Calculated properties

At the r²SCAN level, ordered CsAlGe0.5Si0.5 [P4mm] shows a minimum Al–Si interatomic distance of 2.60 angstrom, a minimum Al–Ge interatomic distance of 2.63 angstrom, a minimum Cs–Ge interatomic distance of 3.54 angstrom and a minimum Cs–Si interatomic distance of 3.55 angstrom.
At the r²SCAN level, AgPd14Ti [P4/mmm] shows a minimum Ti–Pd interatomic distance of 2.72 angstrom, a dNN(Pd–Pd) of 2.73 angstrom and a minimum Pd–Ag interatomic distance of 2.77 angstrom.
According to r²SCAN, SrRhGa2 [Cmcm] has a minimum Rh–Ga interatomic distance of 2.55 angstrom and a minimum Sr–Rh interatomic distance of 3.02 angstrom.
At the r2SCAN+rVV10 level, ikaite (CaCO3·6H2O) shows a minimum H–O interatomic distance of 0.98 angstrom, a minimum C–O interatomic distance of 1.28 angstrom and a minimum Ca–O interatomic distance of 2.38 angstrom.
According to r²SCAN, Ag2Ba7Pd2 [Imm2] has a minimum Ba–Pd interatomic distance of 3.30 angstrom and a minimum Ba–Ag interatomic distance of 3.44 angstrom.
According to r2SCAN+rVV10, Sn4SbTe2Se [P2/m] has a minimum Sn–Se interatomic distance of 3.02 angstrom, a minimum Sn–Sb interatomic distance of 3.03 angstrom and a minimum Sn–Te interatomic distance of 3.13 angstrom.
According to r²SCAN, HoNiSb [F-43m] has a minimum Ho–Ni interatomic distance of 2.72 angstrom and a minimum Ni–Sb interatomic distance of 2.72 angstrom.
According to r²SCAN, CNbPTi [P6_3mc] has a minimum Ti–C interatomic distance of 2.17 angstrom, a minimum Nb–C interatomic distance of 2.24 angstrom and a minimum Ti–P interatomic distance of 2.53 angstrom.
According to r2SCAN+rVV10, NaZnSbS3 [P21/m] has a minimum Zn–S interatomic distance of 2.31 angstrom, a minimum Sb–S interatomic distance of 2.43 angstrom and a minimum Na–S interatomic distance of 2.80 angstrom.
At the r²SCAN level, InSc6Zr3 [P2_1/m] shows a minimum Sc–Zr interatomic distance of 2.87 angstrom, a minimum Sc–In interatomic distance of 3.04 angstrom and a dNN(Sc–Sc) of 3.13 angstrom.
At the r²SCAN level, MoNb5Ta4 [P4/mmm] shows a minimum Nb–Mo interatomic distance of 2.80 angstrom and a minimum Ta–Nb interatomic distance of 2.85 angstrom.
At the r²SCAN level, As2MoS [C2/m] shows a minimum Mo–S interatomic distance of 2.35 angstrom and a dNN(As–As) of 2.44 angstrom.
At the r2SCAN+rVV10 level, Ag2HgSnSeS3 [Cm] shows a minimum Sn–S interatomic distance of 2.41 angstrom, a minimum Ag–S interatomic distance of 2.50 angstrom, a minimum Sn–Se interatomic distance of 2.55 angstrom and a minimum Hg–S interatomic distance of 2.58 angstrom.
According to r²SCAN, Ga2MgSrZn2 [P-3m1] has a minimum Zn–Ga interatomic distance of 2.53 angstrom, a minimum Mg–Zn interatomic distance of 2.90 angstrom and a minimum Sr–Ga interatomic distance of 3.33 angstrom.
At the r²SCAN level, CoPPt [F-43m] shows a minimum Co–P interatomic distance of 2.36 angstrom and a minimum Pt–P interatomic distance of 2.36 angstrom.
According to r2SCAN+rVV10, K2CmCl5 [Pnma] has a Cm–Cl nearest-neighbor distance of 2.73 angstrom and a minimum K–Cl interatomic distance of 3.11 angstrom.